Calculated properties

- hexagonal LiCu5 in P6/mmm, no. 191: PET-OMAD-S (machine-learned potential) unit cell volume (Z = 1) 79.72 Å³